| formula | space group | system | method | remark | result | experimental value |
|---|---|---|---|---|---|---|
| cubic cadmium neptunium fluoride (CdNpF₆) | Fm3̄m, no. 225 | - | r²SCAN+U | - | net magnetic moment μ 0.38 Bohr magnetons per atom | - |
| cubic yttrium scandium nitride (Y₂Sc₆N) | Fm3̄m, no. 225 | - | SevenNet-0 (machine-learned potential) | without LO-TO splitting | highest-frequency Γ mode without LO–TO splitting 310 cm^-1 | - |
| orthorhombic intermetallic FePd₂ | Immm, no. 71 | - | r2SCAN | - | unscreened free-electron (Drude) plasma energy 6.11 eV; minimum Drude plasma frequency over polarization directions 5.58 eV; −ε_1/ε_2 at 633 nm 0.17; solar absorptance at zero transmittance 35 %; fraction of daylight transmitted by a 10-nm-thick film 15 %; spectral width of the indefinite-permittivity range 0.00 eV | - |
| β-silicon nitride | - | vacancy-O pair (Vac_Si–Oᵢ) | PBE0 | v_Si–O_i can rearrange into a lower defect; v_Si can rearrange into a lower defect | binding energy of the complex (Vac_Si′′ + Oᵢ′ → (Vac_Si–Oᵢ)′′′, positive means attraction) 1.06 eV | - |
| monoclinic rubidium lithium indium fluoride (RbLiInF₅) | C2/c, no. 15 | - | r²SCAN shifted to the HSE06 gap | - | refractive index at 18° from [001] at a wavelength of 589 nm 1.41; refractive index n at 42° from [100] (λ = 589 nm) 1.41; n (E ∥ b, λ = 589 nm) 1.42 | - |
| delafossite copper scandium oxide | R3̄m, no. 166 | native O interstitial (Oᵢ), growth conditions most conducive to defect formation | r²SCAN with HSE06 band edges | - | ΔH_f (E_F = E_VBM + E_g/2) 1.07 eV | - |
| monoclinic sodium scandium telluride (NaSc₅Te₈) | C2/m, no. 12 | - | r²SCAN+rVV10 | - | zz component of the Na electric-field-gradient tensor in its principal axis system -0.36 ×10²¹ V/m²; asymmetry parameter of the electric field gradient at Na 0.48; abs(C_Q) for Na 0.906 MHz; highest pure quadrupole resonance frequency of sodium 0.470 MHz | - |
| trigonal potassium sodium antimonide (KNa₂Sb) | P3̄m1, no. 164 | - | HSEsol | - | atomic volume 32.5 Å³/atom | - |
| defect spinel Ti₃Zn₂O₈ | - | - | r2SCAN | - | density ρ 4.55 g/cm^3; decomposition energy (negative if stable) -12 meV atom⁻¹; atomization energy per atom 5.88 eV per atom | density 4.52 g/cm³ (ordered spinel, X-ray density) |
| orthorhombic titanium germanide (Ti₆Ge₅) | Ibam, no. 72 | - | r2SCAN | - | relative increase in electrical resistivity with temperature at 300 K 0.37 % per K; volume resistivity at 77 K 23 μΩ·cm; 8 nm wire resistivity at 300 K along the best of three axes 98 μΩ·cm; current-weighted MFP at 300 K 1.5 nm; Drude momentum relaxation time at 300 K 6.7 fs; κ_e (Wiedemann–Franz, 300 K) 4.2 W/(m K) | - |
| rhombohedral GaHgSbTe | R3m, no. 160 | - | HSE06 | - | E_f -0.26 eV per atom | - |
| monoclinic CdCuSi₃As₅ | P2₁, no. 4 | - | r²SCAN+rVV10 | - | E_f -0.12 eV per atom | - |
| orthorhombic LaPb₆O₇Br | Cmcm, no. 63 | - | r²SCAN+rVV10 | - | number of 4f electrons per lanthanum atom in filled states 0.2; mean energy of the filled lanthanum 4f states measured from the valence band edge -1.78 eV; number of 2p electrons per oxygen atom in filled states 4.9; mean energy of the filled oxygen 2p states measured from the valence band edge -2.30 eV; number of 4p electrons per bromine atom in filled states 5.5; mean energy of the filled bromine 4p states measured from the valence band edge -1.85 eV | - |
| tetragonal lanthanum yttrium nitride (La₄YN₅) | I4, no. 79 | evaluated at temperature T = 300 K | r2SCAN | - | median MFP of heat-carrying phonons 9.4 nm; median velocity of the phonons responsible for heat conduction 2.7 km/s; thermal-conductivity-weighted median phonon lifetime 3.7 ps | - |
| rhombohedral zirconium nitride (Zr₃N₂) | R3̄m, no. 166 | uniaxially strained by +2.4% along [11̄00], zero transverse strain | PET-MAD-S 1.6 (machine-learned potential) | - | lowest optical-branch frequency at the BZ center (negative for an imaginary mode) 111.1 cm^-1 | - |
| rhombohedral strontium scandium chromium oxide (Sr₃ScCrO₆) | R3̄c, no. 167 | - | Boltzmann equation in r²SCAN+U | - | proportion of κ_lat due to intermode phonon tunnelling at 300 K (Boltzmann transport, r²SCAN+U) 11.23 %; mean relative phonon linewidth at 300 K (BTE, r2SCAN+U) 1.48 % | - |
| monoclinic potassium niobium sulfide (KNbS₅) | P2₁/c, no. 14 | - | a learned potential, harmonic, on a structure that the potential relaxed and DFT didn't | - | wavenumber of the lowest-lying q = 0 optical phonon computed with an ML potential (negative for an unstable mode) 27 cm^-1; highest Γ-point phonon frequency without LO-TO splitting (machine-learning potential) 530 cm^-1; lowest vibrational wavenumber among modes that double the unit cell (machine-learned force field, negative when imaginary) 19 cm^-1; largest imaginary phonon frequency from a machine-learning potential (given as negative, 0 if none) 0 cm^-1; highest phonon frequency from a machine-learned interatomic potential 531 cm^-1; average phonon frequency from a machine-learning interatomic potential 229 cm^-1 | - |
| rhombohedral intermetallic La₃Ni₂Rh₆Pt | R3̄m, no. 166 | - | r2SCAN | - | resistivity–mean free path product along the worst axis 20.7 ×10⁻¹⁶ Ω m² | - |
| monoclinic MnBPb | P2₁/m, no. 11 | moments alternating up-down-up-down | HSE12s | doubtful: the result may owe much to the strain of another method's geometry | energy relative to the ferromagnetically initialized state -155.9 meV per Mn atom | - |
| monoclinic sodium uranium titanium nitride (Na₃U₂TiN₆) | C2/m, no. 12 | - | r2SCAN | - | calculated band gap 0.00 eV | - |
| TiSnS3 | Pnma | - | r²SCAN+rVV10 | - | conduction-band effective mass along b 0.44 m_e; electron effective mass along [100] 3.0 m_e; m_e* along c 9.0 m_e | - |
| SrAs2O6 | P-31m | - | HSE06 | - | calculated min. direct gap 5.87 eV; calculated band gap including spin-orbit coupling 5.60 eV | - |
| ScNi2Ge | Fm-3m | (111) surface, no spin | r2SCAN | - | surface energy γ 1.49 J/m^2 | - |
| monoclinic intermetallic Co₂NiCu₂Al₅ | Cm, no. 8 | - | MACE-MPA-0 (machine-learned potential) | - | atomic volume 13.3 Å³/atom | - |